Calculated properties

- NiFe [#221]: PBE net moment 3.46 μB/formula unit
- TiTe3 [#11]: r²SCAN+D4 magnetic moment 0.00 μB/formula unit
- Sc3Ti2Sb3 [#193]: PBEsol net magnetic moment per formula unit 0.00 μB
- LaB6 [#221]: r²SCAN magnetic moment 0.00 μB/formula unit
- LiInGaGeSb [R3m]: r²SCAN+rVV10 net moment 0.00 μB per formula unit
- NpFe4P12 [Im-3]: r²SCAN net magnetic moment per formula unit 3.00 μB
- antiperovskite Co3InN: PBEsol magnetic moment per formula unit 2.59 μB
- Cu2MgSiTe4 [#62]: r²SCAN+rVV10 total spin moment per formula unit 0.00 μB
- Mn3Co5 [#229]: PBEsol (remark: another spin order may be lower) total magnetic moment per formula unit 16.78 μB
- Ti2Si5 [#70]: r²SCAN total magnetic moment per formula unit 0.00 μB
- Li3CrO8 [I-42m]: PBEsol (remark: another spin order may be lower) magnetic moment 1.00 μB per formula unit
- Ca4Pb3Te2I10 [#164]: r²SCAN+rVV10 magnetic moment 0.00 μB/formula unit
- Na2Hf8(CN2)5N8 [#166]: r²SCAN total magnetic moment 0.00 μB per formula unit
- delafossite AgInO2 [R-3m]: optB86b-vdW magnetic moment per formula unit 0.00 μB
- Fe2Pt2PdMn2Ni [#12]: r²SCAN (remark: doubtful: it relaxed to a cell whose proportions differ from the given one's by over 8%; another spin order may be lower) total magnetic moment 16.32 μB per formula unit
- CsScP2S6 [#149]: r²SCAN+rVV10 total magnetic moment 0.00 μB/formula unit